When Ni₅GeB (P4/mmm) is calculated with r2SCAN, the mean Bader basin volume (Ni) is 10.4 Å³, the mean Bader basin volume (Ge) is 12.2 Å³ and the mean Bader basin volume (B) is 7.6 Å³.

We ran HSE06+SOC on CaBe₂As₂ (P3̄m1) and found that its undoped Seebeck coefficient (900 K) is -35 μV/K.